First-principles data

r²SCAN gives Ti$_4$InBi in Cmmm, no. 65 an electrons per atom (filled shells, Ti 3d) of 3.0, a band centre from the Fermi level (filled shells, Ti 3d) of -1.35 eV, an electrons per atom (filled shells, In 5s) of 1.2, a band centre from the Fermi level (filled shells, In 5s) of -6.25 eV, an electrons per atom (filled shells, In 5p) of 2.6 and a band centre from the Fermi level (filled shells, In 5p) of -2.64 eV.

HSE06 with r2SCAN's spin-orbit shift predicts that the 2D heterostructure PtTeSe/Mo$_{0.25}$W$_{0.75}$Te$_2$ has a calculated lower sheet's gap of 1.22 eV and a calculated upper sheet's gap of 1.13 eV.

r2SCAN+rVV10 gives RbPdAsS4 in I4/mcm an electron density of states mass of 1.4 m_e, an effective density of conduction states at 300 K of 4.2e+19 per cm³, a distance to the next conduction band of 0.39 eV, a hole mass of 2.6 m_e, a hole density of states mass of 2.6 m_e and an effective density of valence states at 300 K of 1e+20 per cm³.

r²SCAN predicts that Ca2ZrTiGe2O10 in P-1 (at 600 K) has a frequency below which heat is carried (50%) of 83 cm-1 and a frequency below which heat is carried (90%) of 521 cm-1.

HSE gives bromine in an interstitial position in a-O-Zr-Al (18.2 at.% Zr and 18.2 at.% Al, balance O) (averaged over sites) (remark: this method missed its lab check; a learned potential made the glass; often inside a band) a vertical level above valence band (charge 0 to +1) of 0.07 eV and a vertical level below conduction band (charge 0 to +1) of 5.20 eV.

r²SCAN gives Ti$_8$Pd$_3$Ag in P4/mmm, no. 123 a mean Bader charge (Pd) of -1.47 e and a mean Bader charge (Ag) of -1.08 e.

r2SCAN+U gives Na$_2$Mn(CO$_3$)(PO$_4$) in P2$_1$/m, no. 11 an energy of formation of -2.2 eV per atom.

r2SCAN+D3(BJ)-ATM gives Ca2NI in P63/mmc (+3% biaxial strain in the (10-10) plane) an energy relative to the unstrained cell of 14.17 meV/atom and a mean in-plane stress, positive in tension of 3.198 GPa.

r²SCAN gives Pb$_4$Hf$_3$TeO$_{13}$ in R3m, no. 160 an energy of formation of -2.4 eV per atom.

r2SCAN+rVV10 with HSE06 band edges gives interstitial H in AgMg2InTe4 in I-42m (in the growth that favours it most) a formation energy with Fermi level in mid gap of 1.80 eV.

r2SCAN+D4 predicts that a neutral nitrogen vacancy defect in PtTh$_2$N$_2$ in P-3m1, no. 164 (μ_N at the N-rich limit) has a defect formation energy of 2.0 eV.

r2SCAN+U gives PbUCl$_6$ in P-31c, no. 163 a hole mass (in the ab plane) of 4.8 m_e and a hole mass (along c) of 16 m_e.

r2SCAN+U+rVV10 gives MnAgTl2Br5 in Cmc21 a calculated least direct gap of 3.05 eV and a calculated band gap with spin-orbit coupling of 2.38 eV.

r2SCAN+U+rVV10 predicts that Fe(AsF$_3$)$_2$(AsF$_6$)$_2$ in P2$_1$/c, no. 14 has an elastic constant (C11) of 42.5 GPa, an elastic constant (C12) of 12.0 GPa, an elastic constant (C13) of 11.3 GPa, an elastic constant (C22) of 24.1 GPa, an elastic constant (C23) of 11.9 GPa and an elastic constant (C33) of 43.7 GPa.

r2SCAN+U gives FeTe6O13 in P-1 a volume of 15 Å³ per atom.

r2SCAN+rVV10 predicts that Na3Cr2SbTe6 in C2/m has a volume of 28 Å³ per atom.